Q: What does r2SCAN meta-GGA give for the (01-12) surface of Nb2O3 [R-3] (ending in NbO (out of NbO2) over O (out of NbO2) and NbO)?
A: The displacement of surface niobium atoms away from the middle of the slab is -0.64 Å and the displacement of surface oxygen atoms away from the middle of the slab is -0.04 Å.

Task: estimate the r2SCAN+U+rVV10 result for K2CoBr2Cl4 [C2/m].
Answer: mean K Bader volume 20.8 Å^3, mean Co Bader volume 9.0 Å^3, mean Br Bader volume 32.2 Å^3 and mean Cl Bader volume 28.2 Å^3

Task: estimate the MACE-MPA-0 (machine-learned potential) result for orthorhombic Ta3Rh5 [Cmmm] (+0.8% (001) biaxial strain).
Answer: mean atomic volume 15.6 Å^3/atom

Task: estimate the r2SCAN meta-GGA result for CsNaCd3O4 [Cm].
Answer: density of states effective mass for electrons 0.27 m0, effective conduction band density of states (300 K) 3.4e+18 cm^-3, energy offset of the second conduction band from the first 3.50 eV, hole effective mass 3.1 m0, density of states effective mass of holes 3.8 m0 and effective DOS N_v (T = 300 K) 1.8e+20 cm^-3

Q: What does r2SCAN+rVV10 give for hexagonal La6RhBi2 [P-62m]?
A: The total magnetic moment per atom is 0.18 μB/atom.

Task: estimate the r2SCAN meta-GGA result for monoclinic Sr2Au2Sn [C2/c].
Answer: orbital-resolved DOS at E_F for Sr 4d (eV⁻¹ per Sr atom) 0.24, orbital-resolved DOS at E_F for Au 5d (eV⁻¹ per Au atom) 0.041, orbital-resolved DOS at E_F for Sn 5s (eV⁻¹ per Sn atom) 0.028 and orbital-resolved DOS at E_F for Sn 5p (eV⁻¹ per Sn atom) 0.21

Q: What does HSE06 hybrid DFT give for tetragonal SbTeO [I4/mmm]?
A: The lowest Γ-point phonon frequency excluding acoustic modes (imaginary reported as negative) is -158.4 cm⁻¹.

Task: estimate the HSE06 with spin–orbit coupling result for electrons in the conduction band of rhombohedral Bi2Ge3Se6 [R3m].
Answer: thermoelectric power at 300 K and a carrier density of 1e+18 cm⁻³ -3 μV/K and thermoelectric power at 300 K and a carrier density of 1e+20 cm⁻³ -4 μV/K

Task: estimate the r2SCAN meta-GGA result for tetragonal SrPdPtGa2 [P4/nmm].
Answer: calculated bandgap 0.00 eV

Q: What does r2SCAN meta-GGA give for monoclinic La2ScZrAs4 [P2/m]?
A: The real part of the dielectric constant at a wavelength of 633 nm is 11 and the imaginary relative permittivity (2nk) at 633 nm is 12.

Task: estimate the r2SCAN+rVV10 with HSE06 band edges result for the P4_2/mnm MoO2(101)/P4_12_12 TeO2(100) interface (remark: this method failed a lab check: a barrier's change between two metals on one substrate).
Answer: Schottky barrier to the conduction band 1.42 eV and Schottky barrier to the valence band 2.70 eV

Task: estimate the r2SCAN meta-GGA result for orthorhombic La2PtZn3 [Pmm2] (remark: metallic, and in good metals electrons carry most of the heat).
Answer: ratio of bulk to shear moduli (K/G) 3.58, longitudinal speed of sound 3.43 km s⁻¹, transverse sound velocity 1.55 km s⁻¹, average acoustic velocity 1.74 km s⁻¹, Debye characteristic temperature 183 K and minimum phonon thermal conductivity 0.45 W m-1 K-1

Q: What does isotropic Eliashberg theory in r2SCAN give for monoclinic TiV2C3 [P2_1/m] (spin-orbit: if heavy)?
A: The superconducting critical temperature T_c from the isotropic Eliashberg equations is 8.0 K.

Task: estimate the r2SCAN meta-GGA result for orthorhombic PdZn3 [Pmmn].
Answer: electric field gradient V_zz at Pd -2.43 ×10²¹ V/m², EFG asymmetry (Pd) 0.44, modulus of the palladium nuclear quadrupole coupling e²Qq/h 38.7 MHz and highest pure quadrupole resonance frequency of palladium 11.2 MHz

Task: estimate the r2SCAN meta-GGA result for a (101) slab of tetragonal LaY(AsO4)2 [I-4] (La-terminated, with O beneath, from the bulk band edges).
Answer: surface EA 0.53 eV

Q: What does r2SCAN+rVV10 give for monoclinic Pr2Br5 [P2_1/m]?
A: The shear modulus is 16.6 GPa, the elastic modulus (E) is 42.0 GPa, the Poisson ratio is 0.26, the mass per unit volume is 5.19 g/cm^3, the bulk modulus B is 27.8 GPa and the universal elastic anisotropy index is 0.59.

Task: estimate the r2SCAN+rVV10 result for Pnma PtSi(011) on Cmc21 BaMgF4(010) (remark: this method failed a lab check: work of separation).
Answer: work of separation per unit area 0.51 J m⁻²

Task: estimate the DFT-LDA result for hexagonal CoPd5 [P-62m] (+2.25% (10-10) biaxial strain).
Answer: total magnetic moment per atom 0.64 μB/atom

Task: estimate the DFT (PBEsol) result for CaRu2O6 [P-31m].
Answer: formation energy -1.54 eV atom⁻¹

Task: estimate the r2SCAN+rVV10 result for monoclinic Ca2PtSb2 [C2/m].
Answer: mean Ca Bader volume 14.6 Å^3, mean Pt Bader volume 28.8 Å^3 and mean Sb Bader volume 34.1 Å^3

Q: What does SOGGA give for hexagonal SrNiPdSi [P6_3mc]?
A: The near-Fermi-level density of states (DOS, window half-width ≈ 0.2 eV) is 0.550 states/eV per atom and the energy relative to the R3m phase is -1.32 meV atom⁻¹.

Q: What does r2SCAN meta-GGA give for a neutral S vacancy in Zr9S2 [I41/amd] (S-rich)?
A: The unrelaxed defect formation energy is 5.10 eV and the variation of the total magnetic moment is 0.0 Bohr magnetons.

Task: estimate the r2SCAN+rVV10 result for monoclinic C12H11Br4NO2 [P2_1].
Answer: electron occupation of the 2p subshell per carbon atom 2.6, centroid of the occupied C 2p PDOS (E_VBM = 0) -4.69 eV, electron occupation of the 1s subshell per hydrogen atom 0.7, centroid of the occupied H 1s PDOS (E_VBM = 0) -4.91 eV, electron occupation of the 2p subshell per oxygen atom 4.5 and centroid of the occupied O 2p PDOS (E_VBM = 0) -3.40 eV

Task: estimate the DFT (PBEsol) result for trigonal Mg4SiGeO8 [P3m1].
Answer: hole eff. mass (directional harmonic avg.) 3.558 m0, G_VRH 65.70 GPa, Hill-averaged Young's modulus 166.2 GPa, highest Γ-point phonon frequency of the simulation cell 933.2 cm⁻¹, mixing energy relative to Mg2SiO4 and Mg2GeO4 in the P-3m1 structure 1.132 meV atom⁻¹ and Poisson's ratio (Hill) 0.265